Q: What does rigid-ion Morse (force field) give for tetragonal BaCaTi2O6 (P4/mmm, #123)?
A: The unit cell volume is 121.1 Å³, the number of formula units Z is 1 and the volume per atom is 12.11 Å³.

Task: estimate the vdW-DF-C09 result for rhombohedral In2NP (R3m, #160).
Answer: conventional cell volume (hexagonal axes) 248.8 Å³ and number of atoms in the cell 12

Q: What does PBEsol give for CsRbCa2P2 (P4mm)?
A: The unit cell volume (6 atoms) is 196.0 Å³.

Task: estimate the MACE-MPA-0 (machine-learned potential) result for cubic Mn7Ru (Im-3m, #229).
Answer: volume of the unit cell 188.5 Å³ and number of formula units Z 2

Q: What does PET-OMAD-S+D3(BJ) (machine-learned potential) give for monoclinic Sn3S4Se2 (Cm, #8)?
A: The cell volume V (18 atoms) is 394.3 Å³.

Task: estimate the r2SCANh result for cubic In24Al7BiP32 (P-43m, #215).
Answer: unit-cell volume (Z = 1) 1571 Å³ and volume per atom 24.55 Å³

Q: What does r2SCAN+rVV10 give for rock-salt zirconium monosulfide (Fm-3m, #225)?
A: The unit-cell volume (8 atoms) is 141.4 Å³ and the volume per atom is 17.67 Å³.

Q: What does r2SCAN give for tetragonal FeRhPt2 (P4/mmm, #123)?
A: The volume of the conventional unit cell is 57.32 Å³, the number of formula units Z is 1 and the volume per atom is 14.33 Å³.